## Cl6KNi2Tl (space group Fm-3m, No. 225)
r2SCAN+rVV10 results
volume of the conventional unit cell (40 atoms): 870.4 Å³
volume per atom: 21.76 Å³

## CaCoO8S2 (space group C2/m, No. 12)
hybrid DFT (HSE06) results
volume of the conventional unit cell: 302.4 Å³
number of atoms in the cell: 24

## Ga2RhZn3 (space group Immm, No. 71)
r2SCAN+rVV10 results
volume of the conventional unit cell: 188.1 Å³
number of formula units Z: 2

## O2S2Sb4SeTe (space group Cm, No. 8)
SevenNet-0+D3(BJ) (machine-learned potential) results
volume of the conventional unit cell: 462.8 Å³
number of atoms in the cell: 20